Simulation summary

Zr-Ir-Zn compound ZrIr2Zn in #123 | r²SCAN | Zr 4d partial density of states at the Fermi level per eV per Zr atom 0.20 | Ir 5d partial density of states at the Fermi level per eV per Ir atom 0.15 | Zn 3d partial density of states at the Fermi level per eV per Zn atom 0.013
Ca-Sc-In compound CaSc2In9 in #123 | r²SCAN | lightness (L*) 88 | color coordinate a* -1 | b* value 6 | CIE 1976 a,b chroma 6